First-principles data

Within DFT-r2SCAN, HgIr2Se4 (mercury iridium selenide) [P2/m, no. 10] is found to have a unit cell volume of 172.2 Å³, a number of atoms in the cell of 7 and a volume per atom of 24.60 Å³.

Within DFT-r2SCAN, Ca2Ni3Sn5 [Ibam] is found to have a unit cell volume of 840.0 Å³, a number of formula units Z of 4 and a volume per atom of 21.00 Å³.